DFT results

formula; symmetry; theory; states at Fermi level [per eV per atom]
La3As4; P21/m; r²SCAN+rVV10; 0.262